Crystal  Space group  Theory  Total spin moment [μB per formula unit]
Li2AuGa2  R-3m  r2SCAN  0.00